Simulation summary

At the PET-OMat-S (machine-learned potential) level, orthorhombic HgIn2Te4 (mercury indium telluride) (Ama2) shows a unit cell volume of 1053 Å³ and a number of formula units Z of 4.